DFT results

- HfNi4Zn in F-43m, #216: r²SCAN electrons per atom (filled shells, Hf 5d) 3.4, band centre from the Fermi level (filled shells, Hf 5d) -3.09 eV, electrons per atom (filled shells, Ni 3d) 8.9, band centre from the Fermi level (filled shells, Ni 3d) -2.19 eV, electrons per atom (filled shells, Zn 3d) 9.9, band centre from the Fermi level (filled shells, Zn 3d) -7.58 eV